Calculated properties

crystal  symmetry  functional  remark  result
tetragonal Pb<sub>3</sub>NiP<sub>4</sub>  I-42m  PBE  -  volume of the conventional unit cell (16 atoms) 418.2 Å³
rhombohedral Bi<sub>2</sub>SnZn  R3m  r2SCAN  -  volume of the conventional unit cell (hexagonal axes, 12 atoms) 413.9 Å³
TmLa  P-6m2  MACE-MPA-0 (machine-learned potential)  -  volume of the conventional unit cell (Z = 1) 67.69 Å³; volume per atom 33.84 Å³
monoclinic Mo<sub>3</sub>Cs<sub>2</sub>O<sub>10</sub>  C2/c  r2SCAN  -  volume of the conventional unit cell (Z = 4) 1171 Å³
trigonal ordered CdS<sub>0.5</sub>Te<sub>0.5</sub>  P3m1  PET-OMat-S (machine-learned potential)  -  volume of the conventional unit cell 124.2 Å³; number of atoms in the cell 4
monoclinic NbBiO<sub>4</sub>  C2  PET-OMAD-S (machine-learned potential)  -  volume of the conventional unit cell 184.8 Å³; number of formula units Z 2
BaAgN  C2/c  r2SCAN  -  volume of the conventional unit cell (36 atoms) 819.8 Å³
tetragonal In<sub>2</sub>Ni<sub>2</sub>Y  P4/nmm  r2SCAN  -  volume of the conventional unit cell (10 atoms) 192.9 Å³
CeCo3B2  P6/mmm  HSE06  -  volume of the conventional unit cell 69.96 Å³; number of formula units Z 1
cubic perovskite IrBaO<sub>3</sub>  -  vdW-DF-cx  -  volume of the conventional unit cell (5 atoms) 64.65 Å³; volume per atom 12.93 Å³
hexagonal Al<sub>2</sub>Ta  P6<sub>2</sub>22  RPBE  -  volume of the conventional unit cell 154.6 Å³; number of formula units Z 3; volume per atom 17.18 Å³
zinc-blende GaN  F-43m  optB86b-vdW  -  volume of the conventional unit cell 92.38 Å³; number of atoms in the cell 8
spinel Ti<sub>2</sub>MgO<sub>4</sub>  -  GFN1-xTB (tight binding)  -  volume of the conventional unit cell (56 atoms) 517.4 Å³
zinc-blende SrO  F-43m  r2SCAN  doubtful: two programs disagree under PBEsol  volume of the conventional unit cell (Z = 4) 175.4 Å³
MoFeIr2  P4/mmm  MACE-MPA-0 (machine-learned potential)  -  volume of the conventional unit cell (Z = 1) 55.63 Å³
trigonal CrWS<sub>2</sub>Se<sub>2</sub>  P3m1  vdW-DF-cx  -  volume of the conventional unit cell (Z = 1) 109.3 Å³
rhombohedral NbZr<sub>3</sub>C<sub>2</sub>N<sub>2</sub>  R-3m  r2SCAN  -  volume of the conventional unit cell (hexagonal axes, Z = 3) 290.4 Å³
orthorhombic AgAuTi<sub>2</sub>  Pmm2  PBEsol  -  volume of the conventional unit cell (4 atoms) 65.41 Å³; volume per atom 16.35 Å³
tetragonal AgAuTa  P4/nmm  LDA  -  volume of the conventional unit cell (Z = 2) 99.54 Å³
stannite-type SnZnAg<sub>2</sub>S<sub>4</sub>  -  r2SCAN  -  volume of the conventional unit cell 366.9 Å³; number of atoms in the cell 16
BaTiAs2O8  P-3  r2SCAN  -  volume of the conventional unit cell 172.9 Å³; number of formula units Z 1; volume per atom 14.41 Å³
rhombohedral TiSrO<sub>3</sub>  R3m  PBE+rVV10L  -  volume of the conventional unit cell (hexagonal axes, 15 atoms) 183.0 Å³; volume per atom 12.20 Å³
tetragonal Cu<sub>4</sub>Ni<sub>2</sub>Cs<sub>2</sub>P<sub>5</sub>  I4/mmm  PBEsol  -  volume of the conventional unit cell 491.4 Å³; number of formula units Z 2
trigonal Cu<sub>2</sub>CaRb<sub>3</sub>F<sub>9</sub>  P-3m1  r2SCAN  -  volume of the conventional unit cell (15 atoms) 220.8 Å³; volume per atom 14.72 Å³
TaOsPt4Si  P4/mmm  r2SCAN  -  volume of the conventional unit cell (Z = 1) 107.4 Å³; volume per atom 15.34 Å³
orthorhombic NbTiCdLaO<sub>7</sub>  Imma  PBEsol  -  volume of the conventional unit cell 553.5 Å³; number of atoms in the cell 44
monoclinic VTa<sub>2</sub>TiS<sub>8</sub>  P2/m  r2SCAN+D3(BJ)-ATM  -  volume of the conventional unit cell (Z = 1) 231.5 Å³
tetragonal CoPt<sub>2</sub>Fe<sub>2</sub>Mn  P4/mmm  AM05  -  volume of the conventional unit cell (Z = 1) 77.02 Å³
trigonal TaWC<sub>2</sub>  P3m1  PET-OMAD-S (machine-learned potential)  -  volume of the conventional unit cell 52.82 Å³; number of atoms in the cell 4; volume per atom 13.20 Å³
monoclinic In<sub>4</sub>SnP<sub>4</sub>F<sub>24</sub>Cl<sub>2</sub>  C2  r2SCAN+rVV10  -  volume of the conventional unit cell 1184 Å³; number of atoms in the cell 70; volume per atom 16.91 Å³
monoclinic Ni<sub>2</sub>PdZrSi<sub>4</sub>  Pm  PET-OMat-S (machine-learned potential)  -  volume of the conventional unit cell (Z = 2) 230.0 Å³; volume per atom 14.38 Å³
orthorhombic Ag<sub>2</sub>RbCl<sub>3</sub>  Immm  r2SCAN  -  volume of the conventional unit cell 320.8 Å³; number of formula units Z 2